Calculated properties

Compound, Symmetry, Method, Remark, Total energy with respect to the I4122 structure [meV per atom]
CdSb2, Pa-3, HSE, doubtful: it includes the strain energy of another functional's geometry, 247.2